Calculated properties

HfMnIr2 (Fm-3m), neutral Mn-on-Ir antisite, 32-atom cell
functional: PBEsol+DMFT
largest local d moment surviving at long times in the paramagnet: 4.004 μB
largest instantaneous d-shell magnetic moment: 4.099 μB

TiRb2F4Cl2 (C2/m, no. 12)
functional: r2SCAN+D3(BJ)-ATM
calculated VBM–CBM gap: 3.72 eV

MnPd8Te2 (C2/m)
functional: r2SCAN
shortest Pd–Te distance: 2.61 angstrom
shortest Mn–Pd distance: 2.72 angstrom

Au2KFr (Amm2, no. 38)
functional: r2SCAN
electron effective mass along a: 0.098 m0
c-axis electron effective mass: 0.35 m0
electron effective mass along b: 0.49 m0

gamma-manganese tetraphosphide, free carriers (electrons)
functional: r2SCAN+SOC
remark: The undoped crystal's own electrons and holes change the coefficient by 10 μV/K or more up to 10¹⁸ per cm³ at 600 K and up to 10²⁰ at 900 K, and the second set's often at heavier doping and lower temperature too. Those values, of which some even have their sign reversed, hang on the gap, and on giving electrons and holes the same relaxation time. r2SCAN usually makes a gap too narrow. HSE06 gives these bands a gap of 1.70 eV
thermopower S with 1e+18 carriers/cm³ at 900 K: 130 uV/K
thermopower S with 1e+19 carriers/cm³ at 900 K: -124 uV/K
thermopower S with 1e+20 carriers/cm³ at 900 K: -381 uV/K
thermopower S with 1e+21 carriers/cm³ at 900 K: -196 uV/K

AlW4V (C2/m, no. 12)
functional: r2SCAN
maximum ρλ over the transport axes: 19.4 ×10⁻¹⁶ Ω m²

BiSb3Se4Te2 (Cm, no. 8)
functional: rVV10
frequency of the lowest Γ-point optical mode (negative values denote imaginary frequencies): 39.08 cm⁻¹

Al3Mn2V3 (Immm, no. 71)
functional: r2SCAN
Curie temperature: 1730 K
mean-field transition temperature TMF: 2490 K
paramagnetic Curie–Weiss temperature: -2370 K
magnon bandwidth: 851 meV

TiNpTlCl6 (P-31c, no. 163)
functional: r2SCAN+U
energy above the ground-state hull: 50 meV per atom
density: 4.03 g cm⁻³

Cs2NaCrF6 (R-3m), at 300 K
functional: r2SCAN+U
κL along a: 1.3 W/(m·K)
b-axis lattice thermal conductivity: 1.3 W/(m·K)
c-axis lattice thermal conductivity: 1.1 W/(m·K)

Al12Au7Ba2 (P-6, no. 174)
functional: r2SCAN
shortest Au–Al distance: 2.56 angstrom
shortest Ba–Au distance: 3.40 angstrom
shortest Ba–Al distance: 3.41 angstrom

Ca2NF (calcium nitride fluoride) (Fd-3m, no. 227), C-on-N substitution
functional: r2SCAN with HSE06 band edges
remark: further charges may be stable
zero-phonon energy for hole capture at a centre of charge -1: 2.10 eV
lattice reorganization energy λ (h⁺ capture, initial q = -1): 0.84 eV
avg. phonon energy (h⁺ capture at q = -1): 40 meV
Huang–Rhys factor (lower bound) for hole capture in the -1 charge state: 21.2
classical barrier ΔEb for non-radiative hole capture in the -1 charge state: 0.47 eV
free-to-bound emission peak (radiative hole capture, initial q = -1): 1.26 eV